DFT results

Rb2ZnBr4 (rubidium zinc bromide) (space group Pnma) by r2SCAN+rVV10 → volume of the unit cell 953.4 Å³, number of atoms in the cell 28, volume per atom 34.05 Å³
CMo2 (space group P-3m1) by GGA-PBEsol → volume of the unit cell 36.77 Å³, number of atoms in the cell 3
CoIr3Pt4Si4 (space group I-42m) by SOGGA11 → volume of the unit cell (Z = 2) 349.3 Å³
chalcopyrite zinc germanium diphosphide (space group I-42d) by r²SCAN → volume of the unit cell (16 atoms) 318.2 Å³
Lu2AgCuSe4 (space group P2/m) by r2SCAN+rVV10 → volume of the unit cell (Z = 2) 358.2 Å³, volume per atom 22.39 Å³
zinc-blende aluminum monophosphide (space group F-43m) by r2SCAN+rVV10 → volume of the unit cell 163.7 Å³, number of atoms in the cell 8
antiperovskite Ba3SnO by MACE-MPA-0 (machine-learned potential) → volume of the unit cell 165.8 Å³, number of formula units Z 1
Sc2HfN2 (space group R-3m) by r²SCAN → volume of the unit cell (hexagonal axes) 212.4 Å³, number of formula units Z 3
MoTc2Al (space group Fm-3m) by r²SCAN → volume of the unit cell (Z = 4) 231.5 Å³, volume per atom 14.47 Å³
ordered InTe0.5S0.5 (space group Ima2) by MACE-MPA-0 (machine-learned potential) (remark: doubtful: it relaxed to a cell whose proportions differ from the given one's by over 8%) → volume of the unit cell 514.8 Å³, number of atoms in the cell 16
CdZn3Te4 (space group I-42m) by HSE → volume of the unit cell 488.3 Å³, number of formula units Z 2, volume per atom 30.52 Å³
UOs2 (space group P63/mmc) by r²SCAN → volume of the unit cell 208.3 Å³, number of formula units Z 4, volume per atom 17.35 Å³
rock-salt RbI (space group Fm-3m) by RPBE → volume of the unit cell (Z = 4) 463.4 Å³
TaMo3S6Te2 (space group P-6m2) by PBE+D3(BJ) → volume of the unit cell (Z = 1) 229.8 Å³, volume per atom 19.15 Å³
ZnInAsSe (space group R3m) by HSE → volume of the unit cell (hexagonal axes, Z = 3) 312.4 Å³
MgZnS2 (space group P-4m2) by r²SCAN → volume of the unit cell 84.20 Å³, number of formula units Z 1, volume per atom 21.05 Å³
MgZnSc2Al2O8 (space group Imm2) by rigid-ion Morse (force field) → volume of the unit cell 300.0 Å³, number of atoms in the cell 28
Tl2SbBi (space group P4/mmm) by PBE+D3(BJ) → volume of the unit cell 118.8 Å³, number of atoms in the cell 4
BaRuCoO5 (space group C2/c) by PET-OMat-S (machine-learned potential) → volume of the unit cell 451.2 Å³, number of atoms in the cell 32
C5Cl3MnO5Sn (space group P21/c) by rVV10 → volume of the unit cell (Z = 8) 2302 Å³, volume per atom 19.18 Å³
Ni3Al4 (space group C2/m) by EAM (force field) → volume of the unit cell (14 atoms) 194.6 Å³, volume per atom 13.90 Å³
IrBiO4 (space group C2/c) by BEEF-vdW → volume of the unit cell 310.2 Å³, number of formula units Z 4
Cs3SmP2S8 (space group P21/c) by r2SCAN+rVV10 → volume of the unit cell (Z = 4) 1588 Å³
ordered Ba0.5Sr0.5Zr0.5Ti0.5O3 (space group P4/nmm) by MACE-MPA-0 (machine-learned potential) → volume of the unit cell 276.7 Å³, number of atoms in the cell 20, volume per atom 13.83 Å³